Calculated properties

- SmRh2Si2 (I4/mmm): r²SCAN unscreened Drude plasma energy 4.30 eV, lowest of the three principal unscreened plasma energies 3.69 eV, lowest plasmon energy 2.69 eV, spectral width of the transmission window above the plasmon 0.00 eV, plasmonic figure of merit −ε′/ε″ at 633 nm 0.15, solar absorptance of an opaque sample 43 %
- HfN/6H-SiC (000-1) stack: r²SCAN γ_int 0.67 J/m²